DFT results

compound  space group  case  theory  remark  result
CmBr2Cl  Pm, #6  -  r2SCAN+rVV10  -  energy above hull 10 meV/atom; cohesive energy 4.34 eV/atom; density 6.66 g/cm³; net moment 0.00 μB per formula unit; formation energy with spin-orbit coupling -2.210 eV/atom
LaAgAl3  I4mm, #107  -  r2SCAN  -  width of hyperbolic range 0.00 eV; mean interband ε2 from 800 to 2500 nm 37
Sc3MgC4  Immm, #71  spin-orbit: if heavy  r2SCAN with the coupling to phonons  -  Sommerfeld coefficient γ in r2SCAN, with any correction for spin-orbit coupling 5.86 mJ/(mol K²)
La8RhIr3Au3  R-3m, #166  -  r2SCAN  -  interband ε2 (0.5 eV) 69; interband ε2 (0.75 eV) 30; interband ε2 (1 eV) 25; interband ε2 (1.25 eV) 25; interband ε2 (1.5 eV) 25; interband ε2 (2 eV) 13
Sc2HfIn3  P4/mmm, #123  -  PET-OMAD-S (machine-learned potential)  -  elastic constant C44 60.44 GPa; Poisson's ratio (Hill average) 0.273; longitudinal speed of sound in a polycrystal 4.114 km/s; transverse speed of sound in a polycrystal 2.300 km/s; elastic Debye temperature 275.1 K
Ba2InSbS5  Cmc21  -  HSE06 with spin–orbit coupling  -  undoped Seebeck coefficient with scattering by density of states (900 K) -268 μV/K
TlInO2  R-3m, #166  -  r2SCAN  -  formation energy -1.4 eV/atom
Cu2Ge(PO4)2(OH)2·4H2O  P21/c  -  r2SCAN+U  -  nearest neighbours (H–O) 0.97 Å; nearest neighbours (P–O) 1.53 Å; nearest neighbours (Ge–O) 1.85 Å; nearest neighbours (Cu–O) 1.95 Å
TiNbP  Pnma, #62  -  r2SCAN  -  unscreened plasma energy of free electrons 3.23 eV; least unscreened plasma energy over polarisations 2.92 eV; lowest plasmon 20.51 eV; sunlight absorbed by an opaque piece 43 %; daylight through a 10 nm film 19 %; width of hyperbolic range 0.00 eV
Ba3Hf2MoO9  C2/m  -  HSE06  -  computed band gap 1.3 eV
HfMnSb2  P-3m1, #164  dilute-limit Sn incorporation  r2SCAN  it replaces Sb; with a chemical potential of -0.52 eV for the replaced atom  heat of solution from its element 0.22 eV
Zn2NiSbO6  P21/m  -  r2SCAN+U  -  bulk modulus 177 GPa
Rb2PdS2  Immm, #71  -0.5% strain applied along the [100] axis  PBEsol  -  volume 26 Å³/atom
La3TiBi5  P63/mcm  (10-11) surface, ending in half a plane of LaBi over Bi  r2SCAN+rVV10  -  outer atoms move out from slab middle (La) -0.29 Å; outer atoms move out from slab middle (Bi) -0.01 Å
CaRh2B2  I4/mmm, #139  -  r2SCAN  -  states at the Fermi level per eV per atom of its element (Ca 3d) 0.080; states at the Fermi level per eV per atom of its element (Rh 4d) 0.067; states at the Fermi level per eV per atom of its element (B 2p) 0.089
wurtzite AlN  P63mc  Mg on Al's site next to a vacancy of Al  PBE0  Mg_Al–v_Al can rearrange into a lower defect; v_Al can rearrange into a lower defect  binding energy (positive if they attract) (Mg_Al(-1) + v_Al(+1) → Mg_Al–v_Al(0)) 0.49 eV; binding energy (positive if they attract) (Mg_Al(-1) + v_Al(0) → Mg_Al–v_Al(-1)) 0.00 eV; binding energy (positive if they attract) (Mg_Al(-1) + v_Al(-1) → Mg_Al–v_Al(-2)) -0.29 eV; binding energy (positive if they attract) (Mg_Al(-1) + v_Al(-2) → Mg_Al–v_Al(-3)) -0.81 eV
Ba2Cu3AgO4  C2/m  -  PBEsol  -  mean electronic relative permittivity 6.253; long-wavelength refractive index (mean over directions) 2.501
Cs3Ag2MnBr9  P-3m1, #164  -  r2SCAN+U+rVV10  -  electrons per atom (filled shells, Br 4p) 5.6; band centre from the Fermi level (filled shells, Br 4p) -1.98 eV
Ca3WN4  Pmn21, #31  -  HSE06  -  computed least direct gap 3.87 eV; computed band gap with spin-orbit coupling 3.87 eV; computed least direct gap with spin-orbit coupling 3.87 eV
RaPuCl6  R-3, #148  -  r2SCAN+rVV10  -  electron mass (in the ab plane) 46 m_e; electron mass (along c) 20 m_e
CuV6O15  P1, #1  -  r2SCAN+U  -  electrons per atom (filled shells, Cu 3d) 9.3; band centre from the Fermi level (filled shells, Cu 3d) -2.18 eV; electrons per atom (filled shells, V 3d) 2.9; band centre from the Fermi level (filled shells, V 3d) -4.85 eV; electrons per atom (filled shells, O 2p) 4.8; band centre from the Fermi level (filled shells, O 2p) -4.36 eV
orthorhombic PbZrO3  -  interstitial lithium  r2SCAN, against HSE06's band edges  -  defect's donor level, below the conduction-band bottom 0.17 eV; defect's acceptor level, above the valence-band top 3.68 eV; defect's deepest level, from the nearer band edge 0.17 eV
LiTaFeSn  F-43m, #216  -  RPA@r2SCAN  -  formation energy -0.2 eV/atom
NaY(PO4)F  C2/m, #12  free carriers (electrons)  r2SCAN with spin–orbit coupling  -  Seebeck coefficient at 900 K (doping 1e+18 per cm³) -559 μV/K; Seebeck coefficient at 900 K (doping 1e+19 per cm³) -362 μV/K; Seebeck coefficient at 900 K (doping 1e+20 per cm³) -178 μV/K; Seebeck coefficient at 900 K (doping 1e+21 per cm³) -69 μV/K
In4AsP3  P-43m, #215  -  r2SCAN+rVV10  -  highest mode slope 6.4 cm-1/GPa; highest mode Gruneisen parameter 1.36; least Gruneisen parameter of modes from 50 cm-1 -1.8; bulk modulus 68 GPa
K2MoBr4Cl2  C2/m, #12  -  r2SCAN+U+rVV10  -  distance to the next valence band of its spin 0.11 eV
Fe7Sn8  P2/m, #10  -  r2SCAN  metallic, and in good metals electrons carry most of the heat  bulk over shear modulus 1.66; longitudinal sound speed 4.34 km/s; transverse sound speed 2.51 km/s; mean sound speed 2.79 km/s; Debye temperature 314 K; minimum lattice thermal conductivity 0.75 W/(m K)
SrCaPb2Te4  Cmmm, #65  -  r2SCAN  -  volume 35 Å³/atom
YSbSe3  R-3, #148  -  r2SCAN+rVV10  -  computed band gap 1.2 eV
Ba2Ga3Si  P6/mmm, #191  -  HSE06  -  lowest optical phonon at the zone centre (negative if imaginary) 64.53 cm⁻¹
monoclinic K2TeCl6  -  -  r2SCAN+rVV10 and r2SCAN  -  electron Frohlich coupling 3.56; electron polaron binding 104 meV; electron polaron mass 2.1 m_e; hole Frohlich coupling 6.39; mean longitudinal polar phonon 28 meV
ZrNb2C2  Immm  -  phonons alone in r2SCAN, at 300 K  -  mean free path of electrons at 300 K in r2SCAN 10.3 nm